DFT results

## Rb4NaLiB2P4 [Cm]
DFT-PBEsol results
conventional cell volume: 653.2 Å³
number of atoms in the cell: 24

## BaInBi [P3m1]
DFT-r2SCAN results
conventional cell volume: 114.0 Å³
number of atoms in the cell: 3
volume per atom: 38.00 Å³

## tin(IV) sulfide [I-42d]
DFT-PBE results
conventional cell volume (12 atoms): 371.3 Å³
volume per atom: 30.94 Å³

## Ta2Mo4Ga3C3 [C2/c]
DFT-r2SCAN results
conventional cell volume: 650.9 Å³
number of formula units Z: 4

## MgCu2-type ScNi2
DFT-PBEsol results
conventional cell volume: 316.2 Å³
number of formula units Z: 8

## ZnIn4Sb4S [R3m]
DFT-PBEsol results
conventional cell volume (hexagonal axes, 30 atoms): 954.3 Å³

## BaSiN2 [I-42d]
DFT-r2SCAN results
conventional cell volume: 231.0 Å³
number of formula units Z: 4

## Y2PtAg [Fm-3m]
DFT (LDA) results
conventional cell volume (Z = 4): 333.9 Å³

## CaPd5 [P6/mmm]
vdW-DF-cx results
conventional cell volume (6 atoms): 105.8 Å³
volume per atom: 17.63 Å³

## TlIn2GaTe4 [I222]
DFT-r2SCAN results
conventional cell volume (16 atoms): 521.4 Å³
volume per atom: 32.59 Å³

## CdCu4O5 [I-4m2]
DFT-PBEsol results
conventional cell volume (20 atoms): 237.9 Å³
volume per atom: 11.89 Å³

## TaCoSi [Pnma]
PET-OMat-S (machine-learned potential) results
conventional cell volume (12 atoms): 159.9 Å³

## MgRh4Ir4 [I4/mmm]
DFT-PBEsol results
conventional cell volume: 252.7 Å³
number of atoms in the cell: 18

## LaInS3 [Pnma]
DFT-r2SCAN results
conventional cell volume: 444.0 Å³
number of formula units Z: 4

## Ba2PtCuN [P4/mmm]
vdW-DF-cx results
conventional cell volume (5 atoms): 122.5 Å³

## BFN [P4/mmm]
CHGNet 0.3.0 (machine-learned potential) results
conventional cell volume: 140.2 Å³
number of atoms in the cell: 10
volume per atom: 14.02 Å³

## HfTaN [Cmmm]
DFT-HSE06 results
conventional cell volume: 172.1 Å³
number of formula units Z: 4
volume per atom: 14.34 Å³

## BiSbSTe2 [Cm]
SevenNet-0+D3(BJ) (machine-learned potential) results
conventional cell volume: 595.6 Å³
number of formula units Z: 4

## InBP2 [P-4m2]
DFT (LDA) results
conventional cell volume (Z = 1): 68.36 Å³

## GaB2N2P [P3m1]
MACE-MPA-0 (machine-learned potential) results
conventional cell volume: 58.97 Å³
number of formula units Z: 1

## Co2SiO4 [Pnma]
MS2 results
conventional cell volume (Z = 4): 293.4 Å³

## NbSiC2 [P3m1]
DFT-PBE results
conventional cell volume (Z = 2): 98.78 Å³
volume per atom: 12.35 Å³

## HgZn5S5Se [P3m1]
DFT-r2SCAN results
conventional cell volume: 252.9 Å³
number of atoms in the cell: 12

## NaCl-type indium(III) arsenide
SevenNet-l3i5 (machine-learned potential) results
conventional cell volume (Z = 4): 190.9 Å³

## MgAu2Al [P63/mmc]
DFT-PBEsol results
conventional cell volume (8 atoms): 142.3 Å³

## Rb2ZrOCl4 [P4/mmm]
r2SCAN+rVV10 results
conventional cell volume: 223.9 Å³
number of formula units Z: 1
volume per atom: 27.99 Å³

## RbSrCaCl5 [P21/c]
r2SCAN+rVV10 results
conventional cell volume: 841.6 Å³
number of atoms in the cell: 32

## Ga2SbAs [R3m]
PET-OMat-S (machine-learned potential) results
conventional cell volume (hexagonal axes, 24 atoms): 645.6 Å³

## HfTi4N5 [I4/m]
PET-OMat-S (machine-learned potential) results
conventional cell volume (20 atoms): 201.9 Å³

## zinc-blende GaP [F-43m]
r2SCAN+rVV10 results
conventional cell volume: 160.7 Å³
number of atoms in the cell: 8
volume per atom: 20.09 Å³

## InBPAs [Pmm2]
DFT-PBEsol results
conventional cell volume (4 atoms): 74.91 Å³

## cubic lithium bismuthide [Fm-3m]
DFT-r2SCAN results
conventional cell volume: 303.7 Å³
number of formula units Z: 4
volume per atom: 18.98 Å³